Task: estimate the r²SCAN result for tetragonal Ni2Pd3 (space group I4/mmm, tetragonal).
Answer: magnetic energy difference ΔE = E_other − E_FM (lowest-energy other order) 11 meV per magnetic atom